Simulation summary

Nb4Ni2In5 in P2/m, No. 10
functional: r2SCAN
mean interband ε2 from 800 to 2500 nm: 38